{"compound": "zinc-blende ZnS", "space_group": "F-43m", "method": "BEEF-vdW", "longitudinal speed of sound [km/s]": 5.28, "transverse speed of sound [km/s]": 2.88, "Debye temperature [K]": 346, "measured": "longitudinal speed of sound = 5.51 km/s (β), transverse speed of sound = 2.56 km/s (sphalerite), Debye temperature = 340 K (β (cubic), single crystal)"}
{"compound": "Sn3GaIr2Ba2", "space_group": "Cm", "method": "r2SCAN", "energy of formation [eV/atom]": -0.60}
{"compound": "BiSeCl", "space_group": "Pnma", "method": "r2SCAN+rVV10 and r2SCAN", "electron Frohlich coupling": 1.69, "electron polaron binding [meV]": 36, "electron polaron mass [m_e]": 0.66, "mean longitudinal polar phonon [meV]": 21}
{"compound": "wurtzite AlN", "system": "complex of carbon incorporated on the nitrogen sublattice and lithium incorporated on the aluminum sublattice (C_N–Li_Al)", "method": "HSE06", "remark": "C_N–Li_Al(+2) has rearranged away from the named sites; C_N–Li_Al can rearrange into a lower defect", "binding energy (positive if they attract) (C_N(+1) + Li_Al(+1) → C_N–Li_Al(+2)) [eV]": 4.28}
{"compound": "In8Sr3", "space_group": "Immm", "method": "r2SCAN", "colour CIELAB (L*)": 79, "colour CIELAB (a*)": 1, "colour CIELAB (b*)": 0.00, "colour CIELAB (C*)": 1}
{"compound": "C12H6N2O4Pb", "space_group": "Pmn2_1", "method": "r2SCAN and r2SCAN+rVV10", "electronic permittivity": 3.71, "ionic permittivity": 3.40, "refractive index": 1.93, "birefringence": 0.609, "reflectance below the gap": 0.100, "electronic polarisability [Å³ per formula unit]": 29.1}
{"compound": "MnCdAc2O6", "space_group": "C2/m", "method": "r2SCAN+U", "electrons per atom (filled shells, Ac 5f)": 0.4, "band centre from the valence band top (filled shells, Ac 5f) [eV]": -2.14, "electrons per atom (filled shells, O 2p)": 4.9, "band centre from the valence band top (filled shells, O 2p) [eV]": -1.93}
{"compound": "PaNaBr6", "space_group": "C2/m", "method": "r2SCAN+rVV10", "mean Bader charge (Na) [e]": 0.88, "mean Bader charge (Pa) [e]": 2.44, "mean Bader charge (Br) [e]": -0.55}
{"compound": "LaIn2SbTe6", "space_group": "Pm", "method": "SCAN+rVV10", "theoretical smallest direct gap [eV]": 1.022}
{"compound": "CuKF3", "space_group": "P4/mbm", "system": "evaluated at temperature T = 300 K", "method": "r2SCAN", "lattice thermal conductivity (a) [W/(m K)]": 1.8, "lattice thermal conductivity (b) [W/(m K)]": 1.8, "lattice thermal conductivity (c) [W/(m K)]": 2.6}
{"compound": "Rh2HfIn", "space_group": "Fm-3m", "method": "r2SCAN", "states at the Fermi level [per eV per atom]": 0.67}
{"compound": "A7 P", "space_group": "R-3m", "system": "evaluated at temperature T = 300 K", "method": "r2SCAN+rVV10", "remark": "metallic, and in good metals electrons carry most of the heat; the lattice part leaves out scattering by electrons, so may be too high", "electronic thermal conductivity by Wiedemann Franz at 300 K (r2SCAN) [W/(m K)]": 19, "lattice thermal conductivity [W/(m K)]": 25, "isotopically pure lattice thermal conductivity [W/(m K)]": 25, "lattice thermal conductivity in 100 nm grains [W/(m K)]": 19, "lattice thermal diffusivity [mm²/s]": 11, "isochoric heat capacity [MJ/(m³ K)]": 2.28, "heat capacity weighted anharmonic linewidth percent of frequency": 0.77, "measured": "P (white (alpha, bcc), I-43m): thermal conductivity = 0.00235 W/(cm K) (300 K, recommended value)"}